DFT results

When CaLiSeF in P4/nmm is calculated with r2SCAN-L, the conventional cell volume (8 atoms) is 134.2 Å³.
We ran GGA-PBEsol on HfTa3Nb4 in I4/mmm and found that its conventional cell volume (32 atoms) is 573.7 Å³.
We ran r2SCAN meta-GGA on MgTi4N5 in Immm and found that its conventional cell volume (Z = 2) is 190.4 Å³.
When CdHg3S4 in P-43m is calculated with GGA-PBE, the conventional cell volume is 216.5 Å³, the number of formula units Z is 1 and the volume per atom is 27.06 Å³.
When Hg2SSe in P63mc is calculated with PET-OMAD-S (machine-learned potential), the conventional cell volume is 216.2 Å³ and the number of formula units Z is 2.
We ran r2SCAN meta-GGA on W2CoPd4Cu in P4/mmm and found that its conventional cell volume (8 atoms) is 113.8 Å³.
When K2CdCl4 in C2/m is calculated with MACE-MPA-0 (machine-learned potential), the conventional cell volume is 403.0 Å³, the number of atoms in the cell is 14 and the volume per atom is 28.79 Å³.
We ran GFN1-xTB (tight binding) on InAl3P2As2 in R3m and found that its conventional cell volume (hexagonal axes) is 1086 Å³ and its number of formula units Z is 6.
We ran GFN1-xTB (tight binding) on Nb2WMoSe8 in Imm2 and found that its conventional cell volume is 444.7 Å³, its number of formula units Z is 2 and its volume per atom is 18.53 Å³.
We ran r2SCAN meta-GGA on zinc(II) selenide and found that its conventional cell volume (8 atoms) is 180.4 Å³.
We ran r2SCAN meta-GGA on Rb2MgCl2Br2 in I4/mmm and found that its conventional cell volume is 431.1 Å³ and its number of formula units Z is 2.
When Cs5AgO2Te in P4/mmm is calculated with GAM, the conventional cell volume (9 atoms) is 385.5 Å³.
When titanium orthosilicate in Fmmm is calculated with rigid-ion Morse (force field), the conventional cell volume is 996.6 Å³ and the number of atoms in the cell is 48.
When Ni5Pt3 in P4/mmm is calculated with r2SCAN meta-GGA, the conventional cell volume (8 atoms) is 100.0 Å³.
When MoFeGe in F-43m is calculated with rev-vdW-DF2, the conventional cell volume is 174.8 Å³, the number of formula units Z is 4 and the volume per atom is 14.57 Å³.
When Cs2CuAsBr6 in P4/mmm is calculated with GGA-PBEsol, the conventional cell volume (Z = 1) is 296.7 Å³ and the volume per atom is 29.67 Å³.